cubic PtErP in F-43m
functional: r2SCAN meta-GGA
remark: doubtful: the run may have ended in a false, metastable or unconverged electronic or spin state
unit cell volume: 244.0 Å³
number of atoms in the cell: 12

PtIr5Al6 in Cmmm
functional: DFT (PBEsol)
unit cell volume (24 atoms): 325.9 Å³